At the SevenNet-l3i5 (machine-learned potential) level, GeO₈Si₃ in Pmmm, orthorhombic shows a unit-cell volume of 101.0 Å³ and a number of formula units Z of 1. At the HSE06 level, Cd₃InLa₆ in Pmm2, orthorhombic shows a cell volume V of 323.2 Å³ and a number of atoms in the cell of 10. According to PBE, HfSnO4 in P21/m has a unit cell volume of 143.7 Å³ and a number of formula units Z of 2. According to HISS, Li2MgSnS4 in P2/m has a unit-cell volume (8 atoms) of 142.0 Å³. According to PET-OMAD-S (machine-learned potential), AlGaPSb in P4̄m2, tetragonal has a volume of the unit cell of 193.8 Å³, a number of formula units Z of 2 and a volume per atom of 24.22 Å³. According to r2SCAN, Li14MgF16 in I4/mmm has a unit cell volume (Z = 2) of 521.4 Å³. According to r2SCAN, Na₃TbTl₄ in Im3̄m, cubic has a volume of the conventional unit cell (16 atoms) of 420.0 Å³. According to MACE-MPA-0 (machine-learned potential), Sr2SI2 in Ibam has a cell volume V of 803.5 Å³ and a number of formula units Z of 4. At the r2SCAN level, Mg₂N₉Zr₆ in Cmcm, orthorhombic shows a cell volume V (Z = 4) of 805.1 Å³. At the PBEsol level, AgCo₃Pd₂Sb₆ in R3̄, rhombohedral shows a unit-cell volume (hexagonal axes, Z = 3) of 664.7 Å³. At the rVV10 level, alpha-sodium tetraborate in P1̄, triclinic shows a cell volume V (Z = 4) of 589.7 Å³. According to AFQMC, AlSb in F-43m has a volume of the conventional unit cell (8 atoms) of 231.2 Å³. At the r2SCAN level, Cu₃F₁₂K₂Ru in C2, monoclinic shows a unit cell volume of 555.8 Å³ and a number of atoms in the cell of 36. At the LDA level, Heusler GaHfNi₂ shows a unit cell volume of 209.4 Å³ and a number of atoms in the cell of 16. According to vdW-DF-cx, InO₄W in Cmmm, orthorhombic has a unit-cell volume (Z = 2) of 147.7 Å³ and a volume per atom of 12.31 Å³. At the r2SCAN+rVV10 level, Cd₂Se₅Zn₃ in Imm2, orthorhombic shows a unit cell volume (20 atoms) of 492.7 Å³ and a volume per atom of 24.64 Å³. According to OFR2, NbO (niobium monoxide) in P4/nmm, tetragonal has a unit-cell volume (4 atoms) of 45.79 Å³. According to MACE-MPA-0 (machine-learned potential), GePd₂Pt₂Si in P6̄m2, hexagonal has a cell volume V of 89.24 Å³ and a number of formula units Z of 1. According to rev-vdW-DF2, Au₄Sb₃ in R3̄m, rhombohedral has a unit cell volume (hexagonal axes, Z = 3) of 479.6 Å³. According to r2SCAN+rVV10, PtSbTe in Pmn2₁, orthorhombic has a conventional cell volume of 148.5 Å³ and a number of formula units Z of 2. According to r2SCAN+D3(BJ), Sr2SeI2 in C2/m has a unit-cell volume of 387.3 Å³ and a number of atoms in the cell of 10. At the r2SCAN level, Ag₃NbSe₂Te₂ in Fmm2, orthorhombic shows a cell volume of 857.2 Å³, a number of formula units Z of 4 and a volume per atom of 26.79 Å³. According to r2SCAN, ScAsSe3 in P21/m has a unit cell volume of 248.7 Å³ and a number of formula units Z of 2. At the PET-OMat-S (machine-learned potential) level, BeAu2SiS4 in I-4 shows a unit-cell volume (16 atoms) of 306.8 Å³.